With r²SCAN+rVV10, we obtain for the (11-20) surface of CsMgBr3 (P63/mmc) (ending in Br over CsMgBr) a surface relaxation Δz of the outer Br atoms (relative to the slab center, outward positive) of -0.04 Å.
With r²SCAN+U+rVV10, we obtain for Co(N2H5)2(SO4)2 (P-1) a bulk modulus of 48 GPa.